First-principles data

Formula & Space group & Functional & E_g (HSE06 starting point for G₀W₀) [eV] \\
\hline
rhombohedral AlVO3 & R-3, #148 & DFT (HSE06) & 2.91 \\